Compound; Symmetry; Case; Functional; Remark; Result
Mg2SrS3; P-3m1, no. 164; -; PBEsol; -; "minimum optical phonon frequency ω_min at the Γ point (imaginary modes negative) 105.9 cm-1; mean high-frequency relative permittivity 5.503; long-wavelength index of refraction (isotropic average) 2.346; optical birefringence (extraordinary minus ordinary) 0.024"
Nb3MoS5Se3; P3m1, no. 156; -; r2SCAN+D3(BJ); -; minimum optical phonon frequency ω_min at the Γ point (imaginary modes negative) 14.66 cm-1
Mg4Rh5In; P4/mmm; -; r2SCAN; -; "perceptual lightness L* 78; color coordinate a* 2; yellowness (b*) 3; C*ab 3"
I41/amd Sn (110) grown on Pnma FeB (210); -; -; r2SCAN+rVV10; -; "work of separation (WoS) 1.73 J/m²; shortest film–substrate distance 2.45 angstrom; work function difference (Sn minus FeB) -0.523 eV"
Ni2FeSbO6; Pna21; -; r2SCAN+U; -; formation enthalpy -1.48 eV atom⁻¹
LiNbO3-type ZnSnO3; R3c; (0001) surface; PBEsol; may be polar; specific surface energy 1.38 J/m²
Mn2Co2Nb2O9; P1, no. 1; -; PBE+U; -; "a 5.316 angstrom; unit cell dimension b 5.320 angstrom; unit-cell parameter c 14.27 angstrom"
Ba2VN3; Cmce, no. 64; point defect v_V, in the growth that favours it most; r2SCAN with HSE06 band edges; further charges may be stable; E_form (EF at midgap) 2.92 eV
Pt6AgZn10; P-31m, no. 162; -; r2SCAN; -; "silver electric field gradient (Vzz) 7.90 ×10²¹ V/m²; quadrupole asymmetry parameter for silver 0.00"
4H-barium ruthenate; P63/mmc, no. 194; (10-10)-oriented surface, top layer a half-occupied layer of Ba2O2, then 2 O; r2SCAN; -; "Δz of surface O (positive away from the slab center) -0.26 angstrom; Δz of surface Ba (positive away from the slab center) -0.28 angstrom"
SrZnBi2; I4/mmm, no. 139; -; r2SCAN+rVV10; -; "imaginary dielectric function ε2 (interband only) at 3 eV 19; imaginary dielectric function ε2 (interband only) at 5 eV 9.2"
Ti2MoAu; Fm-3m, no. 225; (110)-oriented surface, 6.7 Å film; PBEsol; -; specific surface energy 2.22 J/m²
Fm-3m SnF3 (100)/Fm-3m PbS (100) heterojunction; -; -; r2SCAN+rVV10 with HSE06 band edges; -; "barrier height for holes going from SnF3 to PbS -3.63 eV; barrier height for electrons going from PbS to SnF3 -0.0979 eV"
Zr6Ni7Al16; Fm-3m, no. 225; -; r2SCAN; -; electronic density of states at the Fermi level N(EF) 0.43 per eV per atom
In5AlP4As2; P3m1, no. 156; -; SevenNet-l3i5 (machine-learned potential); -; "elastic stiffness coefficient c44 26.59 GPa; ν_VRH 0.278; empirically predicted hardness HV 4.696 GPa; polycrystalline longitudinal elastic wave velocity vl 4.701 km s⁻¹; isotropic aggregate VS 2.608 km s⁻¹; elastic Debye temperature θD 290.2 K"
beta-silicon carbide; -; V_C–H_i complex; HSE06; -; "total magnetisation (charge state +1) 0 Bohr magnetons; total magnetisation (charge state 0) 1 Bohr magnetons"